First-principles data

Within r²SCAN+rVV10 with HSE06 band edges, Mg on Zn's site in MgHgZn2Se4 in I-42m (in the growth that favours it most) is found to have a formation energy with the Fermi level at midgap of 0.01 eV. As on Se's site in Tb3ONSe2 in C2/m (site 4i at 0.37 0 0.53, in the growth that favours it most) was studied in r²SCAN with HSE06 band edges (remark: further charges may be stable), where its formation energy with the Fermi level at midgap equals 1.12 eV.